DFT results

RbGe3P3 (Pmc21, No. 26) by r2SCAN+rVV10 -> electron effective mass me* along the c direction 0.35 mₑ, conduction-band effective mass along a 0.46 mₑ, electron effective mass along b 0.88 mₑ
HfZrSi (Ima2, No. 46) by DFT-r2SCAN -> DOS(EF) 0.42 per eV per atom
Ag2PdAlF6 (P-1, No. 2) by DFT-HSE06 -> calculated minimum direct band gap 2.67 eV
LiV(PO4)F (P-1) by r2SCAN+U shifted to the HSE06 gap -> refractive index n for 589 nm light polarised at 10° to the c axis 1.65, refractive index for 589 nm light polarised at an angle of 38° to the a-axis 1.75, refractive index for 589 nm light polarised at an angle of 42° to the b-axis 1.76
wurtzite GaN (P63mc, No. 186), Al_Ga–Mg_Ga center by DFT-HSE06 -> binding energy of the complex (Al_Ga^{×} + Mg_Ga^{×} ⇌ (Al_Ga-Mg_Ga)^{×}, isolated defects minus complex) 0.03 eV, binding energy of the complex (Al_Ga^{×} + Mg_Ga′ ⇌ (Al_Ga-Mg_Ga)′, isolated defects minus complex) 0.03 eV
ordered TiGa1.5Al0.5 (Cmmm, No. 65) by DFT-r2SCAN -> ε2 at 0.5 eV excluding the intraband (Drude) term 50, ε2 at 0.75 eV excluding the intraband (Drude) term 42, ε2 at 1 eV excluding the intraband (Drude) term 33, ε2 at 1.25 eV excluding the intraband (Drude) term 26, ε2 at 1.5 eV excluding the intraband (Drude) term 22, ε2 at 2 eV excluding the intraband (Drude) term 22
CaMg4S5 (C2/m, No. 12) by DFT-r2SCAN -> wavenumber of the highest-lying longitudinal polar phonon 400 cm^-1
Sc3CoNi8 (R3m, No. 160) by DFT-r2SCAN -> maximum ρλ over the transport axes 17.6 ×10⁻¹⁶ Ω m², transport spin polarisation 5 %
ScRh2Sn (I4/mmm, No. 139) by DFT-r2SCAN -> zz component of the Sn electric-field-gradient tensor in its principal axis system -1.14 ×10²¹ V/m², Sn-site field-gradient asymmetry parameter 0.00
RbCeNiF6 (P-31c) by r2SCAN+U shifted to the HSE06 gap -> refractive index at 589 nm (E ⊥ c) 1.44, refractive index nc at 589 nm 1.41
Hf2ZrB4N (R-3m, No. 166), spin-orbit: if heavy by the bands' velocities (r2SCAN, with PBEsol's spin-orbit correction) -> plasma energy ħω_p calculated with r2SCAN, including any SOC shift 5.03 eV
La2NiPtO6 (C2/m, No. 12), UUD spin structure by LMBJ -> net spin moment 0.1 μB/atom
Ta2W4C3N3 (P3m1, No. 156) by r2SCAN+D3(BJ)-ATM+SOC -> mean atomic volume 11 Å^3/atom
CaNi3Si2 (P6/mmm), Zr substituting for Ca, 1 in 6 by DFT-PBEsol -> electronic DOS in a window of about ±0.4 eV centered on the Fermi energy 0.589 states/eV per atom
Ti2PdPt (P4/mmm) by DFT-r2SCAN -> Bader volume averaged over Ti sites 10.3 Å³, Bader volume averaged over Pd sites 18.8 Å³, Bader volume averaged over Pt sites 22.2 Å³
VO2(100) (Cmcm, No. 63), slab thickness = 8.4 Å by DFT-HSE06 (remark: doubtful) -> calculated energy gap 1.5 eV; vs expt.: bulk VO2 (phase not stated): band gap = 0.67 eV (semiconducting state, below transition)
Mg2HgTe3 (Cc, No. 9), Al_Mg defect, 4a site at (0, 0.08, 0) by DD-RSH-CAM -> transition level ε(+/-) measured from the VBM 2.33 eV, transition level ε(+/-) measured down from the CBM 0.23 eV
Y2Ag15Zn2 (R-3m, No. 166) by DFT-r2SCAN -> zz component of the Y electric-field-gradient tensor in its principal axis system 1.19 ×10²¹ V/m², Y-site field-gradient asymmetry parameter 0.00, zz component of the Zn electric-field-gradient tensor in its principal axis system -0.64 ×10²¹ V/m², Zn-site field-gradient asymmetry parameter 0.00, abs(CQ) for Zn 1.89 MHz, Zn NQR frequency ν_NQR (highest line) 0.566 MHz
InAl4N2As3 (R3m) by DFT-PBEsol -> mean atomic volume 18 Å^3/atom
Li2ReF6 (P42/mnm, No. 136) by DFT-r2SCAN -> E above hull 0.0 meV atom⁻¹, cohesive energy (E_coh) 4.53 eV/atom, density ρ 5.25 g/cm³, formation energy per atom including spin-orbit coupling -2.746 eV/atom
ordered W0.25Mo0.75Se0.5S1.5 (P-6m2, No. 187) by r2SCAN and r2SCAN+rVV10 (remark: signs depend on the cell's orientation) -> r22 Pockels coefficient 0.02 pm/V
Sr2Pd3In (R-3m) by DFT-HSE06 -> compression modulus 68 GPa
GdAu2Si2 (I4/mmm) by DFT-r2SCAN -> absolute local spin moment on Gd including SOC 7.07 Bohr magnetons
C7H6N2O5 (Cc) by r2SCAN+rVV10 shifted to the HSE06 gap -> zero-frequency electronic refractive index 1.82, high-frequency dielectric constant ε∞ 3.30, index of refraction at 589 nm 1.89, long-wavelength birefringence 0.324, birefringence value (Δn) at λ = 589 nm 0.384, Abbe no. 15
CaTiIr2Al (I-4m2, No. 119) by DFT-r2SCAN -> abs(CQ) for Ti 11.6 MHz, Ti NQR frequency ν_NQR (highest line) 2.50 MHz, zz component of the Al electric-field-gradient tensor in its principal axis system 0.75 ×10²¹ V/m², Al-site field-gradient asymmetry parameter 0.00, abs(CQ) for Al 2.65 MHz, Al NQR frequency ν_NQR (highest line) 0.794 MHz
PuB6 (Pm-3m, No. 221) by DFT-r2SCAN -> maximum phonon frequency 1312 cm^-1, ⟨ωph⟩ 610 cm^-1, Debye temperature from the mean phonon frequency 1170 K, max. phononic bandgap width 186 cm^-1, vibrational zero-point energy 113.4 meV atom⁻¹, cV(298 K) 0.304 J g⁻¹ K⁻¹
Cu5ZnIn2 (P4/mmm, No. 123) by DFT-r2SCAN -> Drude plasma frequency 8.51 eV, root mean square (RMS) electron velocity on the Fermi surface 13.2 ×10⁵ m/s, ρλ 9.10 ×10⁻¹⁶ Ω m², smallest intraband plasma frequency 8.21 eV, maximum plasma energy ħω_p 8.65 eV, ρ × λ (best axis) 8.80 ×10⁻¹⁶ Ω m²
Y3Pt4Zn4 (Immm, No. 71) by DFT-r2SCAN (remark: metallic, and in good metals electrons carry most of the heat) -> bulk/shear modulus ratio 4.25, compressional wave velocity 3.86 km/s, S-wave velocity VS 1.63 km/s, average speed of sound 1.85 km/s, Debye temp. 207 K, minimum lattice thermal conductivity 0.56 W/mK
V3Au5 (Amm2, No. 38) by PET-OMat-S (machine-learned potential) -> softest optical mode frequency at q = 0 (negative if unstable) 39.72 cm^-1
Ca3MnI8 (R-3m, No. 166) by r2SCAN+U+rVV10 -> magnetic transition temperature (MFA) 1.9 K, asymptotic Curie temperature -5.6 K, energy span of the magnon dispersion 0.39 meV
SrFeF5 (C2/c) by r2SCAN+U -> 11 component of the elastic stiffness tensor in Voigt notation 154 GPa, 12 component of the elastic stiffness tensor in Voigt notation 22.0 GPa, 13 component of the elastic stiffness tensor in Voigt notation 52.8 GPa, 22 component of the elastic stiffness tensor in Voigt notation 117 GPa, 23 component of the elastic stiffness tensor in Voigt notation 49.6 GPa, 33 component of the elastic stiffness tensor in Voigt notation 101 GPa
V2O3F3 (P1, No. 1) by r2SCAN+U -> mean Bader effective charge QB of V 2.36 e, mean Bader effective charge QB of O -0.87 e, mean Bader effective charge QB of F -0.70 e